Computed values

We ran revPBE+D3 on SmK3As2S8 (C2/c, no. 15) and found that its unit cell volume (56 atoms) is 1480 Å³ and its volume per atom is 26.42 Å³.
We ran PBE on Sn2KAsBr2 (P-6m2, no. 187) and found that its cell volume V is 193.8 Å³ and its number of formula units Z is 1.
We ran HSE06 on Cd4ZnSeSTe3 (Cm, no. 8) and found that its volume of the conventional unit cell (20 atoms) is 609.1 Å³.
We ran PBE+SOC on LiI (lithium iodide) (Fm-3m, no. 225) and found that its volume of the unit cell is 218.9 Å³, its number of atoms in the cell is 8 and its volume per atom is 27.36 Å³.